Simulation summary

| crystal | symmetry | system | functional | remark | result |
|---|---|---|---|---|---|
| O9 Sr3 W2 | C2/c, monoclinic | interstitial hydrogen (Hᵢ) | r2SCAN with HSE06 band edges | - | unpaired electron number in the q = +1 state 0.00; unpaired electron number in the q = 0 state 1; unpaired electron number in the q = -1 state 0.00 |
| Cu2 O7 V2 | P1̄, triclinic | 600 K | r²SCAN | - | median free path ℓ of the phonons that carry heat 8.9 nm; v_median of heat-carrying phonons 2.7 km s⁻¹; median lifetime of the phonons responsible for heat conduction 2.9 ps |
| scheelite-type ZrGeO₄ | - | temperature: 300 | r²SCAN | - | phonon thermal conductivity along the c axis at room temperature from r2SCAN Boltzmann transport calculations 9.42 W m-1 K-1 |
| Ca1 Cr2 In1 O8 | I4̄m2, tetragonal | - | r2SCAN+U | - | electron effective mass in the ab plane 2.5 m0; me*[001] 2.2 m0 |
| (110) ordered Sn₀.₈Ge₀.₂Se surface | I4, tetragonal | 13.1 Å slab | LDA | doubtful: it includes the strain energy of another functional's geometry | surface energy 0.38 J/m2 |
| Mn3 O12 Se4 | P1̄, triclinic | - | r2SCAN+U+rVV10 | - | Bader partial charge averaged over Mn sites 1.78 e; Bader partial charge averaged over Se sites 2.07 e; Bader partial charge averaged over O sites -1.14 e |
| Co1 Cu1 Pt2 | P4/mmm, tetragonal | - | rSCAN | - | DOS within ~0.2 eV of EF 0.678 states/eV per atom; Fermi velocity averaged over the Fermi surface 4.759 10⁵ m/s; spin polarization near the Fermi level -50.12 %; highest spin moment of any atom 2.170 μ_B |
| SrCaSn2O6 | Imm2 | - | HSE06 | - | calculated band gap 3.76 eV |
| Cu2 Ir3 Ru1 | P4mm, tetragonal | - | PBEsol | - | DOS within ~0.2 eV of EF 0.805 states/eV per atom |
| Al1 Ca1 Pd1 | Pnma, orthorhombic | - | r²SCAN | - | Pd quadrupolar coupling magnitude 121 MHz; highest Pd NQR frequency 33.6 MHz; main component Vzz of the EFG tensor at Al -1.18 ×10²¹ V/m²; ηQ(Al) 0.33; Al quadrupolar coupling magnitude 4.17 MHz; highest Al NQR frequency 1.23 MHz |
| Au1 Pt1 Zn2 | P4/mmm, tetragonal | - | r²SCAN | - | bare Drude plasma energy 7.56 eV; minimum unscreened plasma energy over polarizations 6.77 eV; first (lowest) plasmon energy 14.90 eV; −ε1/ε2 at 633 nm 1.6; fraction of incident sunlight absorbed by an opaque specimen 27 %; luminous transmittance of a 10 nm thick film 45 % |
| Nb4 O15 Sr5 | P3̄c1, trigonal | - | r²SCAN | - | nearest-neighbour Nb–O distance 1.85 angstrom; nearest-neighbour Sr–O distance 2.54 angstrom |
| Ga4 Pd1 Sr2 Zn3 | C222, orthorhombic | indium substituting for zinc (In(Zn)) (5-fold site), 1/9 substitution | PBEsol | - | lattice parameter a 6.211 angstrom; b lattice parameter 6.206 angstrom; c-axis length 10.43 angstrom; average distance from the dopant site to its 5 nearest neighbors 2.761 angstrom; change in cell volume per atom 1.846 % |
| Mg1 O48 P12 V8 | P1, triclinic | - | r2SCAN+U | - | V 3d orbital occupancy per atom 2.9; occupied V 3d band center relative to the valence band maximum -4.23 eV; P 3p orbital occupancy per atom 1.0; occupied P 3p band center relative to the valence band maximum -6.25 eV; O 2p orbital occupancy per atom 5.0; occupied O 2p band center relative to the valence band maximum -4.03 eV |
| hexagonal MoC(101̄0) contact on orthorhombic LaYO₃(100) | - | - | r2SCAN+rVV10 with HSE06 band edges | this method failed a lab check: a barrier's change between two metals on one substrate | Schottky barrier height for electrons 2.93 eV; Schottky barrier height for holes 3.43 eV |
| O6 Sn1 Sr4 | R3̄c, rhombohedral | - | optPBE-vdW | - | atomic volume 16.0 Å^3/atom |